We ran r²SCAN+rVV10 on YAg2Sn3Se6 (C2/m) and found that its electron occupation of the 4d subshell per silver atom is 9.8, its band center ε_4d − E_F of occupied Ag states is -3.84 eV, its electron occupation of the 4d subshell per yttrium atom is 1.8, its electron occupation of the 5s subshell per tin atom is 1.8, its band center ε_5s − E_F of occupied Sn states is -5.94 eV and its electron occupation of the 5p subshell per tin atom is 1.7. When ScCu3Ge2 (C2/m) is calculated with DFT-r2SCAN, the electron occupation of the 3d subshell per scandium atom is 2.0, the band center ε_3d − E_F of occupied Sc states is -2.38 eV, the electron occupation of the 3d subshell per copper atom is 9.7, the band center ε_3d − E_F of occupied Cu states is -3.51 eV, the electron occupation of the 4s subshell per germanium atom is 1.5 and the band center ε_4s − E_F of occupied Ge states is -9.26 eV. When ZnMoN2 (P63mc) is calculated with DFT-r2SCAN, the electron occupation of the 3d subshell per zinc atom is 9.9, the occupied Zn 3d band center relative to the valence band maximum is -8.28 eV, the electron occupation of the 4d subshell per molybdenum atom is 4.3, the occupied Mo 4d band center relative to the valence band maximum is -4.39 eV, the electron occupation of the 2p subshell per nitrogen atom is 4.3 and the occupied N 2p band center relative to the valence band maximum is -5.15 eV. When BaMg2Ag3 (Cmcm) is calculated with DFT-r2SCAN, the electron occupation of the 5p subshell per barium atom is 6.0, the band center ε_5p − E_F of occupied Ba states is -14.27 eV, the electron occupation of the 4d subshell per silver atom is 9.9 and the band center ε_4d − E_F of occupied Ag states is -5.07 eV. We ran DFT-r2SCAN on ScHf2Pd2 (P4/mbm) and found that its electron occupation of the 3d subshell per scandium atom is 1.7, its band center ε_3d − E_F of occupied Sc states is -1.35 eV, its electron occupation of the 5d subshell per hafnium atom is 3.0, its band center ε_5d − E_F of occupied Hf states is -2.15 eV, its electron occupation of the 4d subshell per palladium atom is 9.1 and its band center ε_4d − E_F of occupied Pd states is -4.00 eV. We ran DFT-r2SCAN on V6GaGe (Pm-3) and found that its electron occupation of the 3d subshell per vanadium atom is 4.0, its band center ε_3d − E_F of occupied V states is -1.53 eV, its electron occupation of the 4s subshell per gallium atom is 1.2, its band center ε_4s − E_F of occupied Ga states is -7.36 eV, its electron occupation of the 4p subshell per gallium atom is 2.8 and its band center ε_4p − E_F of occupied Ga states is -2.83 eV. When alpha-praseodymium metaborate is calculated with DFT-r2SCAN, the electron occupation of the 5d subshell per praseodymium atom is 1.1, the occupied Pr 5d band center relative to the valence band maximum is -3.05 eV, the electron occupation of the 2p subshell per boron atom is 1.1, the occupied B 2p band center relative to the valence band maximum is -5.37 eV, the electron occupation of the 2p subshell per oxygen atom is 4.9 and the occupied O 2p band center relative to the valence band maximum is -3.12 eV. When SrY3V4O16 (P-4m2) is calculated with DFT-r2SCAN, the electron occupation of the 4d subshell per yttrium atom is 1.1, the band center ε_4d − E_F of occupied Y states is -2.49 eV, the electron occupation of the 3d subshell per vanadium atom is 2.9, the band center ε_3d − E_F of occupied V states is -2.93 eV, the electron occupation of the 2p subshell per oxygen atom is 4.8 and the band center ε_2p − E_F of occupied O states is -1.87 eV. We ran DFT-r2SCAN on NaBrF6 (R-3) and found that its electron occupation of the 4p subshell per bromine atom is 2.1, its occupied Br 4p band center relative to the valence band maximum is -7.02 eV, its electron occupation of the 2p subshell per fluorine atom is 5.4 and its occupied F 2p band center relative to the valence band maximum is -2.56 eV. We ran DFT-r2SCAN on MnFeCoSi (F-43m) and found that its electron occupation of the 3p subshell per silicon atom is 3.2 and its band center ε_3p − E_F of occupied Si states is -4.75 eV. When K4CePa3O12 (Im-3m) is calculated with DFT-r2SCAN, the electron occupation of the 3p subshell per potassium atom is 6.0, the band center ε_3p − E_F of occupied K states is -11.91 eV, the electron occupation of the 5d subshell per cerium atom is 1.4, the band center ε_5d − E_F of occupied Ce states is -2.37 eV, the electron occupation of the 4f subshell per cerium atom is 0.9 and the band center ε_4f − E_F of occupied Ce states is -1.03 eV. When TlCrF4 (C2/c) is calculated with r²SCAN+U, the electron occupation of the 6s subshell per thallium atom is 1.8, the occupied Tl 6s band center relative to the valence band maximum is -2.25 eV, the electron occupation of the 6p subshell per thallium atom is 0.5, the occupied Tl 6p band center relative to the valence band maximum is -3.41 eV, the electron occupation of the 3d subshell per chromium atom is 3.9 and the occupied Cr 3d band center relative to the valence band maximum is -2.23 eV. When Au2In2Sn (Cmcm) is calculated with DFT-r2SCAN, the electron occupation of the 5d subshell per gold atom is 9.6, the band center ε_5d − E_F of occupied Au states is -5.07 eV, the electron occupation of the 5s subshell per indium atom is 1.3, the band center ε_5s − E_F of occupied In states is -5.51 eV, the electron occupation of the 5p subshell per indium atom is 2.0 and the band center ε_5p − E_F of occupied In states is -3.64 eV. We ran r²SCAN+rVV10 on C9H5N3S (P-1) and found that its electron occupation of the 2p subshell per carbon atom is 2.7, its occupied C 2p band center relative to the valence band maximum is -4.94 eV, its electron occupation of the 1s subshell per hydrogen atom is 0.7, its occupied H 1s band center relative to the valence band maximum is -5.93 eV, its electron occupation of the 2p subshell per nitrogen atom is 3.3 and its occupied N 2p band center relative to the valence band maximum is -3.61 eV. When La2RuIr3Ge4 (P-4m2) is calculated with DFT-r2SCAN, the electron occupation of the 5d subshell per iridium atom is 8.1, the band center ε_5d − E_F of occupied Ir states is -2.92 eV, the electron occupation of the 4s subshell per germanium atom is 1.4, the band center ε_4s − E_F of occupied Ge states is -9.31 eV, the electron occupation of the 4p subshell per germanium atom is 2.7 and the band center ε_4p − E_F of occupied Ge states is -3.79 eV. When Y2Ni3IrSi4 (P-4m2) is calculated with DFT-r2SCAN, the electron occupation of the 3p subshell per silicon atom is 3.0 and the band center ε_3p − E_F of occupied Si states is -3.97 eV. When Rh3Ir (P4/mmm) is calculated with DFT-r2SCAN, the electron occupation of the 4d subshell per rhodium atom is 8.1, the band center ε_4d − E_F of occupied Rh states is -3.17 eV, the electron occupation of the 5d subshell per iridium atom is 7.8 and the band center ε_5d − E_F of occupied Ir states is -3.82 eV. When Zr4Bi2AsP (P-3m1) is calculated with DFT-r2SCAN, the electron occupation of the 4d subshell per zirconium atom is 3.1, the band center ε_4d − E_F of occupied Zr states is -2.54 eV, the electron occupation of the 6s subshell per bismuth atom is 1.6, the band center ε_6s − E_F of occupied Bi states is -11.14 eV, the electron occupation of the 6p subshell per bismuth atom is 3.6 and the band center ε_6p − E_F of occupied Bi states is -2.73 eV. We ran r²SCAN+rVV10 on NH4BAsO4F (Cc) and found that its electron occupation of the 2p subshell per nitrogen atom is 4.2, its occupied N 2p band center relative to the valence band maximum is -5.82 eV, its electron occupation of the 1s subshell per hydrogen atom is 0.5, its occupied H 1s band center relative to the valence band maximum is -5.91 eV, its electron occupation of the 2p subshell per boron atom is 1.0 and its occupied B 2p band center relative to the valence band maximum is -5.34 eV. When Cm2SeCl4 (C2/c) is calculated with r²SCAN+rVV10, the Cm 6d orbital occupancy per atom is 1.7, the Cm 5f orbital occupancy per atom is 7.1, the occupied Cm 5f band center relative to the VBM is -2.38 eV, the electron occupation of the 4p subshell per selenium atom is 4.6, the occupied Se 4p band center relative to the valence band maximum is -1.09 eV and the electron occupation of the 3p subshell per chlorine atom is 5.4. When Y6Si2BiSe3 (C2/m) is calculated with r²SCAN+rVV10, the electron occupation of the 6p subshell per bismuth atom is 3.8, the band center ε_6p − E_F of occupied Bi states is -2.56 eV, the electron occupation of the 4p subshell per selenium atom is 4.7 and the band center ε_4p − E_F of occupied Se states is -4.48 eV. We ran DFT-r2SCAN on La2W2C3 (C2/m) and found that its electron occupation of the 5d subshell per lanthanum atom is 2.2, its electron occupation of the 4f subshell per lanthanum atom is 0.2, its band center ε_4f − E_F of occupied La states is -1.89 eV, its electron occupation of the 5d subshell per tungsten atom is 4.7, its band center ε_5d − E_F of occupied W states is -3.12 eV and its electron occupation of the 2p subshell per carbon atom is 3.2. We ran r²SCAN+rVV10 on C7H8N2O2 (P-1) and found that its electron occupation of the 2p subshell per carbon atom is 2.7, its occupied C 2p band center relative to the valence band maximum is -5.58 eV, its electron occupation of the 1s subshell per hydrogen atom is 0.7, its occupied H 1s band center relative to the valence band maximum is -6.66 eV, its electron occupation of the 2p subshell per oxygen atom is 4.4 and its occupied O 2p band center relative to the valence band maximum is -4.75 eV. We ran r²SCAN+U on Ba2PaWO6 (Fm-3m) and found that its electron occupation of the 5p subshell per barium atom is 5.9, its occupied Ba 5p band center relative to the valence band maximum is -13.69 eV, its electron occupation of the 6d subshell per protactinium atom is 1.7, its occupied Pa 6d band center relative to the valence band maximum is -5.35 eV, its electron occupation of the 5f subshell per protactinium atom is 1.6 and its occupied Pa 5f band center relative to the valence band maximum is -4.16 eV.